Computed values

[MACE-MPA-0 (machine-learned potential)] TaRbCs₂S₂Se₂ (Fmm2): conventional cell volume = 1236 Å³, number of atoms in the cell = 32, volume per atom = 38.63 Å³